Calculated properties

DFT-r2SCAN run on hexagonal Ta3SnB2 (space group P63/mmc, hexagonal) finished: electrons per atom (filled shells, Ta 5d) = 3.9, band centre from the Fermi level (filled shells, Ta 5d) = -3.26 eV, electrons per atom (filled shells, Sn 5s) = 1.4, band centre from the Fermi level (filled shells, Sn 5s) = -8.21 eV, electrons per atom (filled shells, Sn 5p) = 2.7, band centre from the Fermi level (filled shells, Sn 5p) = -3.91 eV
r2SCAN+U+rVV10 run on orthorhombic BiCu3O2(SeO3)2Br (space group Pmmn, orthorhombic) finished: electrons per atom (filled shells, Bi 6s) = 1.8, band centre from the valence band top (filled shells, Bi 6s) = -8.45 eV, electrons per atom (filled shells, Bi 6p) = 1.2, band centre from the valence band top (filled shells, Bi 6p) = -4.58 eV, electrons per atom (filled shells, Cu 3d) = 9.2, band centre from the valence band top (filled shells, Cu 3d) = -3.65 eV
r2SCAN+rVV10 run on orthorhombic CaBi2Se4 (space group Cmcm, orthorhombic) finished: electrons per atom (filled shells, Bi 6s) = 2.0, band centre from the valence band top (filled shells, Bi 6s) = -10.27 eV, electrons per atom (filled shells, Bi 6p) = 2.3, electrons per atom (filled shells, Se 4p) = 4.8, band centre from the valence band top (filled shells, Se 4p) = -2.09 eV
r2SCAN+rVV10 run on rhombohedral Ag3Pt3Te8 (space group R-3m, rhombohedral) finished: electrons per atom (filled shells, Te 5p) = 4.3, band centre from the Fermi level (filled shells, Te 5p) = -3.57 eV
r2SCAN+rVV10 run on K4LaAc3Se8 (space group R-3m) finished: electrons per atom (filled shells, Ac 5f) = 0.4, band centre from the valence band top (filled shells, Ac 5f) = -1.59 eV, electrons per atom (filled shells, Se 4p) = 4.8, band centre from the valence band top (filled shells, Se 4p) = -0.92 eV
DFT-r2SCAN run on Sc3Co8Cu (space group R3m) finished: electrons per atom (filled shells, Sc 3d) = 2.0, band centre from the Fermi level (filled shells, Sc 3d) = -2.33 eV, electrons per atom (filled shells, Co 3d) = 7.8, band centre from the Fermi level (filled shells, Co 3d) = -2.68 eV, electrons per atom (filled shells, Cu 3d) = 9.7, band centre from the Fermi level (filled shells, Cu 3d) = -2.85 eV
DFT-r2SCAN run on Nd2O2Te (space group I4/mmm) finished: electrons per atom (filled shells, Nd 5d) = 1.4, band centre from the valence band top (filled shells, Nd 5d) = -3.57 eV, electrons per atom (filled shells, O 2p) = 4.8, band centre from the valence band top (filled shells, O 2p) = -3.51 eV, electrons per atom (filled shells, Te 5s) = 1.7, band centre from the valence band top (filled shells, Te 5s) = -10.17 eV
r2SCAN+rVV10 run on triclinic Gd7CoI12 (space group P1, triclinic) finished: electrons per atom (filled shells, Gd 5d) = 2.1, electrons per atom (filled shells, Gd 4f) = 7.1, band centre from the valence band top (filled shells, Gd 4f) = -6.13 eV, electrons per atom (filled shells, Co 3d) = 7.7, band centre from the valence band top (filled shells, Co 3d) = -2.21 eV, electrons per atom (filled shells, I 5p) = 5.3
DFT-r2SCAN run on Ba2Ag3ZnSn4 (space group P-4m2) finished: electrons per atom (filled shells, Sn 5s) = 1.7, band centre from the Fermi level (filled shells, Sn 5s) = -7.17 eV, electrons per atom (filled shells, Sn 5p) = 3.4, band centre from the Fermi level (filled shells, Sn 5p) = -2.28 eV
DFT-r2SCAN run on La4In3Sn (space group I4/mmm) finished: electrons per atom (filled shells, La 5d) = 2.2, band centre from the Fermi level (filled shells, La 5d) = -1.98 eV, electrons per atom (filled shells, La 4f) = 0.1, band centre from the Fermi level (filled shells, La 4f) = -1.18 eV, electrons per atom (filled shells, In 5s) = 1.2, band centre from the Fermi level (filled shells, In 5s) = -5.56 eV
DFT-r2SCAN run on W4Mo5 (space group I4/mmm) finished: electrons per atom (filled shells, W 5d) = 4.9, band centre from the Fermi level (filled shells, W 5d) = -3.18 eV, electrons per atom (filled shells, Mo 4d) = 5.2, band centre from the Fermi level (filled shells, Mo 4d) = -3.05 eV
r2SCAN+rVV10 run on ZrSnSe4 (space group Pmn21) finished: electrons per atom (filled shells, Zr 4d) = 2.6, electrons per atom (filled shells, Sn 5s) = 1.3, band centre from the Fermi level (filled shells, Sn 5s) = -7.72 eV, electrons per atom (filled shells, Sn 5p) = 2.0, electrons per atom (filled shells, Se 4p) = 4.5, band centre from the Fermi level (filled shells, Se 4p) = -2.18 eV